First-principles data

compound & method & magnetic-ion contribution to the states at the poorer edge of the DMFT gap (0 if there is no gap or a wide band sets it) [%] & mean long-time local moment on cobalt in dynamical mean-field theory [Bohr magnetons] \\
\hline
clinopyroxene CaCoO6Si2 & PBEsol+DMFT at 600 K & 55 & 2.9 \\